First-principles data

Q: What does r2SCAN meta-GGA give for rhombohedral iridium (Ir) (R-3m)?
A: The formation energy relative to the convex hull is 181 meV per atom, the cohesive energy (E_coh) is 6.94 eV atom⁻¹, the electronic DOS g(EF) is 0.82 per eV per atom, the unrenormalised electronic heat capacity coefficient is 1.94 mJ/(mol K²), the ρ is 21.53 g/cm3 and the formation energy E_f calculated with spin–orbit coupling (SOC) is 0.172 eV atom⁻¹.
Experiment gives Ir (Fm-3m) a cohesive energy of 6.93 eV per atom and a density of 22.5 g/cm³ (given as specific gravity). Experiment gives Ir (fcc, Fm-3m) a Sommerfeld coefficient of 3.2 mJ/(mol K²).

Task: estimate the r2SCAN meta-GGA result for tetragonal YMnNiP2 (I-4m2).
Answer: formation energy relative to the convex hull 154 meV per atom, cohesive energy (E_coh) 4.73 eV atom⁻¹, electronic DOS g(EF) 0.31 per eV per atom, unrenormalised electronic heat capacity coefficient 3.70 mJ/(mol K²) and ρ 5.92 g/cm3

Task: estimate the r2SCAN meta-GGA result for tetragonal ScMgCu4Zn2 (P4/mmm).
Answer: formation energy relative to the convex hull 85 meV per atom, cohesive energy (E_coh) 3.19 eV atom⁻¹, electronic DOS g(EF) 0.38 per eV per atom, unrenormalised electronic heat capacity coefficient 7.20 mJ/(mol K²) and ρ 6.71 g/cm3

Q: What does r2SCAN meta-GGA give for monoclinic Ca2Au2In3Ga (Cm)?
A: The formation energy relative to the convex hull is 9 meV per atom, the cohesive energy (E_coh) is 3.26 eV atom⁻¹, the electronic DOS g(EF) is 0.27 per eV per atom, the unrenormalised electronic heat capacity coefficient is 5.12 mJ/(mol K²), the ρ is 8.15 g/cm3 and the formation energy E_f calculated with spin–orbit coupling (SOC) is -0.644 eV atom⁻¹.

Task: estimate the r2SCAN meta-GGA result for Ba2SrCaRh (P4/mmm).
Answer: formation energy relative to the convex hull 83 meV per atom, cohesive energy (E_coh) 2.81 eV atom⁻¹, electronic DOS g(EF) 0.58 per eV per atom, unrenormalised electronic heat capacity coefficient 6.85 mJ/(mol K²) and ρ 3.83 g/cm3

Task: estimate the r2SCAN meta-GGA result for rhombohedral SrLa2Rh9 (R-3m).
Answer: formation energy relative to the convex hull 11 meV per atom, cohesive energy (E_coh) 5.31 eV atom⁻¹, electronic DOS g(EF) 1.00 per eV per atom, unrenormalised electronic heat capacity coefficient 28.3 mJ/(mol K²) and ρ 9.87 g/cm3

Task: estimate the r2SCAN+rVV10 result for orthorhombic Sr2SnN (Cmcm).
Answer: formation energy relative to the convex hull 78 meV per atom, cohesive energy (E_coh) 3.78 eV atom⁻¹, electronic DOS g(EF) 0.24 per eV per atom, unrenormalised electronic heat capacity coefficient 2.24 mJ/(mol K²), ρ 5.07 g/cm3 and formation energy E_f calculated with spin–orbit coupling (SOC) -0.744 eV atom⁻¹

Task: estimate the r2SCAN+rVV10 result for monoclinic Sr3Pd2Sb4 (C2/m).
Answer: formation energy relative to the convex hull 56 meV per atom, cohesive energy (E_coh) 3.80 eV atom⁻¹, electronic DOS g(EF) 0.45 per eV per atom, unrenormalised electronic heat capacity coefficient 9.54 mJ/(mol K²), ρ 6.55 g/cm3 and formation energy E_f calculated with spin–orbit coupling (SOC) -0.919 eV atom⁻¹

Q: What does r2SCAN meta-GGA give for tetragonal HfTiRuRh (P4mm)?
A: The formation energy relative to the convex hull is 76 meV per atom, the cohesive energy (E_coh) is 6.51 eV atom⁻¹, the electronic DOS g(EF) is 0.67 per eV per atom, the unrenormalised electronic heat capacity coefficient is 6.32 mJ/(mol K²), the ρ is 11.3 g/cm3 and the formation energy E_f calculated with spin–orbit coupling (SOC) is -0.820 eV atom⁻¹.

Q: What does r2SCAN meta-GGA give for rhombohedral YMgAu4Al2 (R-3m)?
A: The formation energy relative to the convex hull is 52 meV per atom, the cohesive energy (E_coh) is 3.97 eV atom⁻¹, the electronic DOS g(EF) is 0.36 per eV per atom, the unrenormalised electronic heat capacity coefficient is 6.80 mJ/(mol K²), the ρ is 10.73 g/cm3 and the formation energy E_f calculated with spin–orbit coupling (SOC) is -0.656 eV atom⁻¹.

Q: What does r2SCAN meta-GGA give for cubic ZrTaMoIr (F-43m)?
A: The formation energy relative to the convex hull is 45 meV per atom, the cohesive energy (E_coh) is 7.15 eV atom⁻¹, the electronic DOS g(EF) is 0.26 per eV per atom, the unrenormalised electronic heat capacity coefficient is 2.40 mJ/(mol K²), the ρ is 13.69 g/cm3 and the formation energy E_f calculated with spin–orbit coupling (SOC) is -0.559 eV atom⁻¹.

Q: What does r2SCAN meta-GGA give for orthorhombic MoCrFe (Imma)?
A: The formation energy relative to the convex hull is 243 meV per atom, the cohesive energy (E_coh) is 4.35 eV atom⁻¹, the electronic DOS g(EF) is 1.03 per eV per atom, the unrenormalised electronic heat capacity coefficient is 7.26 mJ/(mol K²) and the ρ is 8.87 g/cm3.

Q: What does r2SCAN meta-GGA give for trigonal ordered Hf0.5Ti0.5As (P-3m1)?
A: The formation energy relative to the convex hull is 4 meV per atom, the cohesive energy (E_coh) is 5.30 eV atom⁻¹, the electronic DOS g(EF) is 0.38 per eV per atom, the unrenormalised electronic heat capacity coefficient is 1.78 mJ/(mol K²), the ρ is 8.42 g/cm3 and the formation energy E_f calculated with spin–orbit coupling (SOC) is -1.102 eV atom⁻¹.

Task: estimate the r2SCAN meta-GGA result for hexagonal Ta3C2As (P63/mmc).
Answer: formation energy relative to the convex hull 71 meV per atom, cohesive energy (E_coh) 7.60 eV atom⁻¹, electronic DOS g(EF) 0.44 per eV per atom, unrenormalised electronic heat capacity coefficient 6.24 mJ/(mol K²), ρ 13.63 g/cm3 and formation energy E_f calculated with spin–orbit coupling (SOC) -0.600 eV atom⁻¹

Q: What does r2SCAN meta-GGA give for tetragonal Nb2Pd9Al (P4/mmm)?
A: The formation energy relative to the convex hull is 45 meV per atom, the cohesive energy (E_coh) is 4.92 eV atom⁻¹, the electronic DOS g(EF) is 0.69 per eV per atom, the unrenormalised electronic heat capacity coefficient is 19.4 mJ/(mol K²) and the ρ is 10.77 g/cm3.

Q: What does r2SCAN meta-GGA give for V6WAl2 (P-31m)?
A: The formation energy relative to the convex hull is 120 meV per atom, the cohesive energy (E_coh) is 4.93 eV atom⁻¹, the electronic DOS g(EF) is 1.07 per eV per atom, the unrenormalised electronic heat capacity coefficient is 22.77 mJ/(mol K²), the ρ is 7.12 g/cm3 and the formation energy E_f calculated with spin–orbit coupling (SOC) is -0.129 eV atom⁻¹.